DFT results

Calculations on La8ScIn2 [Immm] with r2SCAN yield a mean Bader charge (La) of 0.47 e, a mean Bader charge (Sc) of -0.17 e and a mean Bader charge (In) of -1.78 e. With r²SCAN+rVV10, we obtain for Tl3U2VSe6 [C2/m] a mean Bader charge (Tl) of 0.55 e, a mean Bader charge (U) of 1.87 e, a mean Bader charge (V) of 1.26 e and a mean Bader charge (Se) of -1.11 e. Calculations on Cs2Ca2Si3O9 [Pc] with r2SCAN yield a mean Bader charge (Cs) of 0.86 e, a mean Bader charge (Ca) of 1.62 e, a mean Bader charge (Si) of 3.32 e and a mean Bader charge (O) of -1.66 e. With r²SCAN+U, we obtain for Li4ZnMnO6 [C2] a mean Bader charge (Li) of 0.90 e, a mean Bader charge (Zn) of 1.50 e, a mean Bader charge (Mn) of 1.99 e and a mean Bader charge (O) of -1.18 e. Calculations on YMg3Pd2 [Immm] with r2SCAN yield a mean Bader charge (Y) of 1.64 e, a mean Bader charge (Mg) of 1.36 e and a mean Bader charge (Pd) of -2.86 e. With r²SCAN+U, we obtain for V3O5F [P-1] a mean Bader charge (V) of 2.16 e, a mean Bader charge (O) of -1.14 e and a mean Bader charge (F) of -0.76 e. Calculations on Ba3Mg7In2 [P2/m] with r2SCAN yield a mean Bader charge (Ba) of 1.11 e, a mean Bader charge (Mg) of 0.30 e and a mean Bader charge (In) of -2.70 e. With r2SCAN, we obtain for Nb2Pt9Zn [P4/mmm] a mean Bader charge (Nb) of 1.74 e, a mean Bader charge (Pt) of -0.47 e and a mean Bader charge (Zn) of 0.75 e. With r2SCAN, we obtain for CaSc2Ga4 [Immm] a mean Bader charge (Ca) of 1.37 e, a mean Bader charge (Sc) of 1.50 e and a mean Bader charge (Ga) of -1.09 e. Calculations on YHfIn [P4/nmm] with r2SCAN yield a mean Bader charge (Y) of 1.57 e, a mean Bader charge (Hf) of 0.37 e and a mean Bader charge (In) of -1.94 e. Calculations on KCo2As2 [I4/mmm] with r2SCAN yield a mean Bader charge (K) of 0.78 e, a mean Bader charge (Co) of 0.11 e and a mean Bader charge (As) of -0.50 e. With r2SCAN, we obtain for SrCa [P4/nmm] a mean Bader charge (Sr) of 0.45 e. Calculations on Zr6CuBi2 [P-62m] with r2SCAN yield a mean Bader charge (Zr) of 0.91 e, a mean Bader charge (Cu) of -2.02 e and a mean Bader charge (Bi) of -1.72 e. Calculations on La2Zn2Si [C2/m] with r2SCAN yield a mean Bader charge (La) of 1.31 e, a mean Bader charge (Zn) of -0.72 e and a mean Bader charge (Si) of -1.19 e. With r2SCAN, we obtain for Na2PtSe3 [C2/m] a mean Bader charge (Na) of 0.84 e, a mean Bader charge (Pt) of 0.25 e and a mean Bader charge (Se) of -0.64 e. Calculations on CaThB8 [Cmmm] with r2SCAN yield a mean Bader charge (Ca) of 1.40 e, a mean Bader charge (Th) of 1.96 e and a mean Bader charge (B) of -0.42 e. Calculations on MnRuAs [Pnma] with r2SCAN yield a mean Bader charge (Mn) of 0.89 e, a mean Bader charge (Ru) of -0.40 e and a mean Bader charge (As) of -0.49 e. Calculations on SrMnO2Cl [Cmcm] with r²SCAN+U yield a mean Bader charge (Sr) of 1.65 e, a mean Bader charge (Mn) of 1.72 e, a mean Bader charge (O) of -1.27 e and a mean Bader charge (Cl) of -0.83 e. Calculations on Sr3PtCu [P21/m] with r2SCAN yield a mean Bader charge (Sr) of 1.14 e, a mean Bader charge (Pt) of -2.08 e and a mean Bader charge (Cu) of -1.34 e. With r2SCAN, we obtain for holmium phosphide [Fm-3m] a mean Bader charge (Ho) of 1.78 e and a mean Bader charge (P) of -1.78 e. Calculations on Pr3Co11B4 [P6/mmm] with r2SCAN yield a mean Bader charge (Pr) of 1.40 e, a mean Bader charge (Co) of -0.19 e and a mean Bader charge (B) of -0.52 e. Calculations on CuScSnS3 [Pnma] with r2SCAN yield a mean Bader charge (Cu) of 0.44 e, a mean Bader charge (Sc) of 1.84 e, a mean Bader charge (Sn) of 1.17 e and a mean Bader charge (S) of -1.15 e. Calculations on ScZr2P3 [Pnma] with r2SCAN yield a mean Bader charge (Sc) of 1.66 e, a mean Bader charge (Zr) of 1.79 e and a mean Bader charge (P) of -1.74 e. With r2SCAN, we obtain for CaPdZn11 [C2/m] a mean Bader charge (Ca) of 1.37 e, a mean Bader charge (Pd) of -0.83 e and a mean Bader charge (Zn) of -0.05 e. Calculations on CaMgPt2Ga [I-4m2] with r2SCAN yield a mean Bader charge (Ca) of 1.46 e, a mean Bader charge (Mg) of 1.59 e, a mean Bader charge (Pt) of -1.67 e and a mean Bader charge (Ga) of 0.30 e. With r²SCAN+rVV10, we obtain for C5H3NO3S [Pna2_1] a mean Bader charge (C) of 0.19 e, a mean Bader charge (H) of 0.15 e, a mean Bader charge (O) of -0.72 e, a mean Bader charge (N) of 0.33 e and a mean Bader charge (S) of 0.43 e. Calculations on YZrPd2 [Amm2] with r2SCAN yield a mean Bader charge (Y) of 1.67 e, a mean Bader charge (Zr) of 1.54 e and a mean Bader charge (Pd) of -1.60 e. With r²SCAN+rVV10, we obtain for Na2Mg2(C2O4)3·2H2O [P2_1/c] a mean Bader charge (Na) of 0.90 e, a mean Bader charge (Mg) of 1.77 e, a mean Bader charge (H) of 0.65 e, a mean Bader charge (C) of 1.75 e and a mean Bader charge (O) of -1.32 e. With r²SCAN+rVV10, we obtain for BaP [Pbca] a mean Bader charge (Ba) of 1.29 e and a mean Bader charge (P) of -1.29 e. Calculations on IrIn3F [Cmmm] with r²SCAN+rVV10 yield a mean Bader charge (Ir) of -1.38 e, a mean Bader charge (In) of 0.74 e and a mean Bader charge (F) of -0.84 e. Calculations on LaYPS [R3m] with r2SCAN yield a mean Bader charge (La) of 1.62 e, a mean Bader charge (Y) of 1.84 e, a mean Bader charge (P) of -1.92 e and a mean Bader charge (S) of -1.54 e. Calculations on La12AlSi5 [Immm] with r2SCAN yield a mean Bader charge (La) of 0.85 e, a mean Bader charge (Al) of -2.01 e and a mean Bader charge (Si) of -1.65 e.